We ran r2SCAN meta-GGA on GaMo₄Te₄Se₄ (F4̄3m) and found that its bulk modulus is 65 GPa.